DFT results

Formula; Space group; Functional; Result
tetragonal vanadium diantimonide (VSb₂); No. 140; r2SCAN; density of states at the Fermi level with spin-orbit coupling 0.45 per eV per atom
monoclinic lithium cerium thorium telluride Li₃CeTh₂Te₆; No. 12; r²SCAN+rVV10; density of states at the Fermi level with spin-orbit coupling 0.72 per eV per atom
tetragonal calcium rhodium iridium germanide Ca₂RhIr₃Ge₄; No. 115; r2SCAN; density of states at the Fermi level with spin-orbit coupling 0.40 per eV per atom
tetragonal lanthanum tin antimonide La₈SnSb₅; No. 82; r²SCAN+rVV10; density of states at the Fermi level with spin-orbit coupling 1.08 per eV per atom
hexagonal KAu₅ intermetallic; No. 191; r2SCAN; density of states at the Fermi level with spin-orbit coupling 0.23 per eV per atom
monoclinic V₆WMo₃ intermetallic; No. 11; r2SCAN; density of states at the Fermi level with spin-orbit coupling 0.87 per eV per atom
Zr2Ta3W; R-3m; r2SCAN; "density of states at the Fermi level with spin-orbit coupling 1.35 per eV per atom; cohesion energy calculated with SO coupling 6.88 eV atom⁻¹"
rhombohedral Pd₁₂Au₆Sn intermetallic; No. 148; r2SCAN; density of states at the Fermi level with spin-orbit coupling 0.58 per eV per atom
Ag2InTe3; Cc; r²SCAN+rVV10; density of states at the Fermi level with spin-orbit coupling 0.44 per eV per atom
hexagonal Sc₄SnC₂Bi; No. 187; r2SCAN; density of states at the Fermi level with spin-orbit coupling 0.45 per eV per atom
orthorhombic Ba₂SrPt intermetallic; No. 52; r2SCAN; density of states at the Fermi level with spin-orbit coupling 0.45 per eV per atom
hexagonal Hf₆RuBi₂ intermetallic; No. 189; r2SCAN; density of states at the Fermi level with spin-orbit coupling 0.62 per eV per atom